Calculated properties

Compound & Symmetry & Theory & Result \\
\hline
SnMg & Fm$\bar{3}$m & PET-OMat-S (machine-learned potential) & unit-cell volume (Z = 4) 215.7 Å³ \\
Cd$_2$SnGeAs$_4$ & C2 & PET-MAD-S 1.6 (machine-learned potential) & volume of the unit cell (16 atoms) 428.7 Å³ \\
Ag2HgGeSe2S2 & C2 & r2SCAN+rVV10 & conventional cell volume (Z = 2) 384.2 Å³ \\
Ga$_4$B$_3$N$_7$ & R3m & PBEsol & unit cell volume (hexagonal axes) 377.0 Å³; number of formula units Z 3 \\